At the r²SCAN level, AlCoU (space group P6̄2m) shows a formation enthalpy of -0.3 eV per atom. At the r²SCAN level, AuC₂GeHf₄ (space group P6̄m2) shows a formation enthalpy of -0.8 eV per atom. At the HSE level, CSc₃Zn (space group Cmcm) shows a formation enthalpy of -0.5 eV per atom. At the HSE level, GaLa₃O₆ (space group Cmc2₁) shows a formation enthalpy of -3.2 eV per atom.